## Ba3Ga2Ge3 (Cmcm)
r2SCAN meta-GGA results
CIELAB lightness L*: 75
color coordinate a*: -1
b*: -3
colour coordinate C* (CIELAB): 3